GAM gives VCdBr4 in C2/m (spins parallel) a maximum local spin moment of 2.748 Bohr magnetons.

r2SCAN with HSE06 band edges predicts that substitutional nitrogen on the oxygen site (NO) in TiGeO4 in P2_1/c (site 4e at 0.35 0.7 0.66, in the growth that favours it most) has a formation energy at the VBM for charge state +1 of 2.52 eV, a formation energy at the VBM for charge state 0 of 2.73 eV and a formation energy at the VBM for charge state -1 of 4.46 eV.

DFT-r2SCAN gives a (11-20) slab of YSc3C3 in R3c (remark: may be polar) an E_surf of 1.80 J/m2.

DFT-r2SCAN predicts that Mo4InGaC2 in P-6m2 has a mean Bader effective charge QB of Mo of 0.83 e, a mean Bader effective charge QB of In of -0.12 e, a mean Bader effective charge QB of Ga of -0.26 e and a mean Bader effective charge QB of C of -1.48 e.

r2SCAN + spin-orbit coupling gives electrons in C12H18BaN8O10 in C2 (remark: The electrons are so heavy that they may hop rather than move in bands, which the calculation assumes) a peak relaxation-time-normalized power factor at 300 K of 6.2 ×10¹⁰ W/(m K² s), a peak relaxation-time-normalized power factor at 600 K of 7.7 ×10¹⁰ W/(m K² s) and a peak relaxation-time-normalized power factor at 900 K of 7.1 ×10¹⁰ W/(m K² s).

DFT (LDA) predicts that Sn3TeSe5 in R3 (+1.5% biaxial strain in the (0001) plane, other dimensions held) has a lowest zone-centre optic mode frequency (negative when imaginary) of 56.54 cm-1.

DFT-HSE06 predicts that Li2PbGeS4 in I-42m has a calculated min. direct gap of 3.09 eV.

SCAN+rVV10 gives YScSb2 in R-3m a density of electronic states g(E) within roughly 0.2 eV on either side of the Fermi level of 0.145 states/eV per atom.

DFT-r2SCAN predicts that Zr2Sn in P6_3/mmc has a cell volume per atom of 22.1 Å^3/atom.

DFT-r2SCAN gives CsK2InCl6 in R3 (-1% biaxial strain in the (0001) plane) a cell volume per atom of 34.4 Å^3/atom.

DFT-r2SCAN predicts that a random alloy of Nb0.733Ta0.267C in Fm-3m has a cell volume per atom of 11.2 Å^3/atom.

r2SCAN+rVV10 predicts that a Na(110)/Y2Si2O7(110) stack has an interfacial separation of 2.06 angstrom.

DFT-HSE06 predicts that Au2Ga2Se3S in C2 has a calculated band gap of 2.28 eV.

DFT-r2SCAN predicts that LaNi4Zn in Cmmm has an elastic stiffness C44 of 39.2 GPa, an elastic stiffness C55 of 84.9 GPa and an elastic stiffness C66 of 40.4 GPa.

HSE06+D3 gives PtVSbS6 in P-1 a calculated min. direct gap of 1.50 eV and a calculated density of 5.39 g/cm3.

DFT-r2SCAN gives KTi2As2O in I4/mcm a modulus of rigidity of 32 GPa and a Young's modulus of 79 GPa.